DFT results

## La₂Ni₃RuSb₄ [#115]
r2SCAN results
net moment per formula unit: 1.04 μB

## Ca7Ag16PtTe16 [C2/m]
HSEsol results
magnetic moment: 0.00 μB per formula unit

## Rb₂CrCl₄F₂ [#69]
r2SCAN+U+rVV10 results
total spin moment: 0.00 μB per formula unit

## Ba8Ga3FeSe4 [Cm]
PBEsol results
remark: another spin order may be lower
total spin moment: 2.02 μB per formula unit

## Nb2Zn3Ga3 [R-3m]
r2SCAN results
net magnetic moment: 0.00 μB/formula unit

## CeCuZnP₂ [#156]
LDA results
remark: other calculations of this phase find no net moment
total magnetic moment: 0.88 μB per formula unit

## lutetium oxyiodide (LuOI) [#129]
optB86b-vdW results
net magnetic moment per formula unit: 0.00 μB

## CaMg34B70 [P6/m]
r2SCAN results
magnetic moment: 0.00 μB/formula unit

## Ti₁₅TaS₃₂ [#166]
r2SCAN results
magnetic moment per formula unit: 0.00 μB

## spinel cobalt chromite [#227]
r2SCAN results
total magnetic moment: 3.00 μB per formula unit

## ScNi4Ga [F-43m]
r2SCAN results
net magnetic moment: 0.00 μB/formula unit

## KNd2Co2Si2 [P4/nmm]
r2SCAN+rVV10 results
remark: 4f moments left out
magnetic moment: 0.00 μB/formula unit

## TiTa₃Co₇Cu [#156]
mBEEF results
remark: another spin order may be lower
net magnetic moment: 7.59 μB per formula unit

## V₅Mo [#164]
r2SCAN results
total magnetic moment per formula unit: 0.00 μB

## Rb₂CaCrCl₆ [#139]
r2SCAN+U+rVV10 results
total magnetic moment: 0.00 μB/formula unit

## Nb2MoO8 [Cmm2]
r2SCAN+rVV10 results
total magnetic moment: 0.00 μB per formula unit

## Heusler NbCo₂Al [#225]
AM05 results
magnetic moment per formula unit: 1.85 μB

## BiGa(BO₃)₂ [#148]
HSE06 results
magnetic moment: 0.00 μB/formula unit

## Tl₃SbS₃ [#160]
PBE results
net magnetic moment per formula unit: 0.00 μB

## rhombohedral Y₂Fe₁₇N₃
r2SCAN results
magnetic moment: 44.35 μB per formula unit

## V₂FePt₆ [#189]
r2SCAN results
magnetic moment: 0.00 μB/formula unit

## Ba6ZnSnO2 [Amm2]
r2SCAN results
total magnetic moment per formula unit: 0.00 μB

## Pb₂SnCl₆ [#189]
r2SCAN+rVV10 results
net magnetic moment: 0.00 μB per formula unit

## Zr₃FeGe₂ [#62]
r2SCAN results
net magnetic moment: 0.00 μB/formula unit